{"compound": "SnWO4", "space_group": "Pnna, #52", "method": "r²SCAN", "conduction-band effective mass along a [m0]": 0.93, "electron effective mass along c [m0]": 2.9, "b-axis electron effective mass [m0]": 18}
{"compound": "Pb4SnSe2Te3", "space_group": "Imm2, #44", "method": "r2SCAN+rVV10", "remark": "doubtful: it includes the strain energy of another functional's geometry", "heat of formation [eV/atom]": -0.50}